Calculated properties

AlGa3N2As2 in P3m1, trigonal by r2SCAN meta-GGA → cell volume V 133.5 Å³, number of atoms in the cell 8
Zr2TiNb6 in Fmmm, orthorhombic by r2SCAN meta-GGA → cell volume V (Z = 4) 685.6 Å³
Sr3Al2As4 in C2/m, monoclinic by r2SCAN meta-GGA → cell volume V 491.1 Å³, number of atoms in the cell 18, volume per atom 27.29 Å³
Zr3Rh3Zn2 in P6_3/mcm, hexagonal by r2SCAN meta-GGA → cell volume V 273.6 Å³, number of formula units Z 2
galena (PbS) in Fm-3m by vdW-DF2 → cell volume V 237.6 Å³, number of atoms in the cell 8
LiLaAu2 in Fm-3m, cubic by DFT (PBE) → cell volume V (16 atoms) 369.1 Å³
Ruddlesden-Popper Ba2ZrO4 in I4/mmm by CHGNet 0.3.0 (machine-learned potential) → cell volume V 246.0 Å³, number of atoms in the cell 14
Y2S2Te in Immm, orthorhombic by r2SCAN meta-GGA → cell volume V 303.0 Å³, number of atoms in the cell 10
Sb5Al3P4As4 in P1 by DFT (PBEsol) → cell volume V 389.2 Å³, number of formula units Z 1
CsPbClF2 in Amm2, orthorhombic by DFT (PBEsol) → cell volume V (Z = 2) 262.5 Å³
LiH6AsO6 in P3 by DFT (PBEsol) → cell volume V 99.54 Å³, number of atoms in the cell 14
Li6Mg5Ni14Cu4Bi16 in R-3m, rhombohedral by r2SCAN+rVV10 → cell volume V (hexagonal axes) 2607 Å³, number of formula units Z 3
Hf2Ni2GeSi3 in Pm, monoclinic by LAK → cell volume V 124.4 Å³, number of atoms in the cell 8
Sc3RuAg2 in P4/mmm, tetragonal by r2SCAN+rVV10 → cell volume V 110.6 Å³, number of formula units Z 1, volume per atom 18.44 Å³
beta-K2SO4-type thallium selenate by BLYP (remark: it relaxed far from the starting structure) → cell volume V (Z = 4) 647.4 Å³, volume per atom 23.12 Å³
LaY4P5 in Immm, orthorhombic by DFT (PBEsol) → cell volume V 458.8 Å³, number of atoms in the cell 20